NaLi3H8N4 (I-4, No. 82), neutral V(Li) center (6-fold site), supercell of 32 atoms
functional: PBE+D3
net magnetic moment of the simulation cell (spin only): 1 μ_B
highest spin magnetic moment among all atomic sites: 0.173 μ_B

Pd2CuIn (I4/mmm, No. 139)
functional: phonons alone in r2SCAN, at 300 K
electron MFP at 300 K from r²SCAN: 32.6 nm